Computed values

Compound; Space group; Theory; Result
ScTi3; P63/mmc; BEEF-vdW; "cell volume 149.9 Å³; number of formula units Z 2"
Be₂MgCl₆; P2₁/c; r²SCAN+rVV10; cell volume (Z = 2) 372.6 Å³
CuCo2As2O8; P-1; CHGNet 0.3.0 (machine-learned potential); cell volume (13 atoms) 164.5 Å³
NaYMgCl6; P-31c; r²SCAN+rVV10; "cell volume 450.2 Å³; number of atoms in the cell 18"
ZnMgCa₂Cs₄As₄; I-42m; PBEsol; "cell volume 764.1 Å³; number of formula units Z 2; volume per atom 31.84 Å³"
Ti3NbSb2; Immm; PBE; "cell volume 231.0 Å³; number of atoms in the cell 12; volume per atom 19.25 Å³"
zirconium disulfide; P2₁/c; PBE+D3(BJ); "cell volume 236.6 Å³; number of formula units Z 4"
Sc₄SiGe₃O₁₄; P1; rigid-ion Morse (force field); "cell volume 269.4 Å³; number of formula units Z 1"